Calculated properties

Mg₂Ni(SeO₃)₂Cl₂ [No. 12] | r²SCAN+U | hole effective mass along the a axis: 4.7 mₑ | b-axis hole mass mh,b: 13 mₑ
Na₂TlAg₃Br₆ [No. 12] | r²SCAN+rVV10 | effective mass of holes at 2° to the c-axis: 0.35 mₑ | b-axis hole mass mh,b: 0.45 mₑ | hole effective mass at 2° from the normal to the bc plane: 5.2 mₑ